First-principles data

Q: What does GGA-PBEsol give for Cd3HgTe4 in R3m, no. 160 (at 2 GPa) (remark: without LO-TO splitting)?
A: The top optical phonon is 165 cm-1.

Task: estimate the r²SCAN with HSE06 band edges result for an O self-interstitial in SrCa3O4 in Pm-3m, no. 221 (remark: further charges may be stable).
Answer: emission width at 300 K (hole capture at charge -2) 0.67 eV

Q: What does r²SCAN give for BaIrRh in Imma, no. 74?
A: The density of states within about 0.2 eV of the Fermi level is 1.030 states/eV per atom, the Drude plasma energy (mean over directions) is 3.702 eV and the resistivity times mean free path, ρλ (mean over directions) is 13.27 10⁻¹⁶ Ω m².

Task: estimate the r²SCAN result for the (010) surface plane of TaSbO5 in Cc, no. 9.
Answer: surface ionization energy 7.5 eV

Q: What does r²SCAN give for HfTi2Sb in Cmcm, no. 63?
A: The volume is 20 Å³/atom.

Task: estimate the r²SCAN result for Ba2RhSn2 in C2/m, no. 12.
Answer: states at the Fermi level 0.50 per eV per atom

Task: estimate the r²SCAN result for LaUBe26 in F432, no. 209.
Answer: mean Bader basin volume (La) 19.9 Å³, mean Bader basin volume (U) 20.8 Å³ and mean Bader basin volume (Be) 9.0 Å³

Q: What does r²SCAN give for Sr3MgRu2O9 in P-3m1, no. 164?
A: The field gradient Vzz (Mg) is 0.00 ×10²¹ V/m², the field gradient Vzz (Ru) is -0.54 ×10²¹ V/m², the field gradient's asymmetry (Ru) is 0.00, the quadrupole coupling size (Ru) is 5.95 MHz and the highest NQR line (Ru) is 1.79 MHz.

Task: estimate the r²SCAN result for CuZrSnS4 in Imma, no. 74.
Answer: field gradient Vzz (Cu) -1.30 ×10²¹ V/m², field gradient's asymmetry (Cu) 0.84, quadrupole coupling size (Cu) 6.91 MHz, highest NQR line (Cu) 3.84 MHz, field gradient Vzz (Zr) -2.83 ×10²¹ V/m² and field gradient's asymmetry (Zr) 0.51

Task: estimate the r²SCAN result for Ni2GeTe in Pmmn, no. 59.
Answer: absorption of a small sphere in water (400 to 700 nm) 20 μm²/μm³ and absorption of a small sphere in water (700 to 1350 nm) 4.4 μm²/μm³

Task: estimate the r²SCAN + spin-orbit coupling result for LiRh2Si2 in P4/mbm (remark: The undoped crystal's own electrons and holes change the coefficient by 10 μV/K or more up to 10²¹ per cm³ at 300 K, up to 10²¹ at 600 K and up to 10²¹ at 900 K, and the second set's often at heavier doping and lower temperature too. Those values hang on the overlap, and on giving electrons and holes the same relaxation time. HSE06 gives these bands no gap).
Answer: undoped Seebeck coefficient (300 K) 4 μV/K, undoped Seebeck coefficient (600 K) 5 μV/K and undoped Seebeck coefficient (900 K) 6 μV/K

Task: estimate the r²SCAN result for NaFeUN3 in P2_1/m, no. 11.
Answer: distance to the next valence band of its spin 0.49 eV

Task: estimate the r²SCAN+D3(BJ) result for neutral antisite Te on the S sublattice (site 1 of 2) in Mo2S2SeTe in P-6m2, no. 187 (36-atom cell) (remark: doubtful: the smearing may have much effect on the result).
Answer: computed gap between filled and empty levels 0.058 eV

Task: estimate the r²SCAN result for PbMgO3 in R3c, no. 161 (at 300 K).
Answer: lattice thermal conductivity 11 W/(m K), isotopically pure lattice thermal conductivity 11 W/(m K), lattice thermal conductivity in 100 nm grains 5.7 W/(m K), lattice thermal diffusivity 3.9 mm²/s, isochoric heat capacity 2.71 MJ/(m³ K) and heat capacity weighted anharmonic linewidth percent of frequency 1.4

Task: estimate the HSE result for Mg2SiS4 in P-3m1, no. 164.
Answer: energy of formation -1.2 eV/atom

Q: What does r²SCAN give for FeB2 in Pnma, no. 62 (at 300 K)?
A: The median free path (heat carriers) is 80 nm, the median speed (heat carriers) is 5.9 km/s and the median lifetime (heat carriers) is 12 ps.

Q: What does r²SCAN give for O 1s in monoclinic Gd2O3 in C2/m, no. 12 (reference: IrO2, in space group 136)?
A: The binding energy from the valence band top is 527.49 eV, the binding energy shift is -2.51 eV, the initial state part of the shift is -3.86 eV and the screening part of the shift is 1.36 eV.

Task: estimate the r²SCAN result for SrGeV2O8 in C2/m, no. 12.
Answer: elastic constant (C46) -8.3 GPa

Q: What does TASK give for chalcopyrite AgGaS2 in I-42d?
A: The hole mass (harmonic mean over directions) is 0.649 m_e.

Q: What does r²SCAN give for the (100) surface plane of RbVO2(SeO4)·3H2O in P2_1, no. 4 (top layer O (out of OSe), then H (out of OH), O (out of OH), O, Se (out of OSe) and H)?
A: The filled surface states above valence top is 0.17 eV and the tensile surface stress averaged over directions is 0.4 N/m.

Q: What does r²SCAN give for Mg3V2Al18 in Fd-3m, no. 227?
A: The energy of formation is -0.2 eV/atom.

Q: What does HSE give for Zr on Hf's site in amorphous Hf2Si2O5N2 (remark: this method missed its lab check in oxides; a learned potential made the glass)?
A: The standard deviation over sites of the vertical level above valence band (charge -1 to 0) is 0.19 eV.

Q: What does r²SCAN+rVV10 give for Tl2AuBr5 in C2/m?
A: The energy above hull is 20 meV/atom, the cohesive energy is 2.57 eV/atom, the density is 6.71 g/cm³ and the formation energy with spin-orbit coupling is -0.540 eV/atom.

Task: estimate the r²SCAN result for the (010) surface plane of Ca2Ag3SbO6 in C2/m, no. 12.
Answer: surface ionization energy 4.0 eV